First-principles data

According to r²SCAN, trigonal intermetallic MgNi3Ga2 (P-3m1) has a total spin moment of 0.00 μB/formula unit.
According to r²SCAN, monoclinic Cu5ScO4 (copper scandium oxide) (Pc) has a net magnetic moment of 0.00 μB per formula unit.
According to r²SCAN, CuPdAsO6 (P-31c) has a net moment per formula unit of 2.00 μB.
At the r²SCAN level, Zr3Se4 (P63/m) shows a magnetic moment of 0.00 μB per formula unit.
According to BEEF-vdW, tetragonal La2CoIrGe2 (lanthanum cobalt iridium germanide) (P-4m2) (remark: another spin order may be lower) has a magnetic moment of 0.59 μB per formula unit.
At the r²SCAN level, tetragonal ZrGaSb (zirconium gallium antimonide) (I4/mmm) shows a magnetic moment of 0.00 μB/formula unit.
At the r2SCAN+rVV10 level, rhombohedral Ge4Se3Te (R3m) shows a total magnetization per formula unit of 0.00 μB.
At the r²SCAN level, orthorhombic Ba3GaN (barium gallium nitride) (Pnma) shows a magnetic moment of 0.00 μB/formula unit.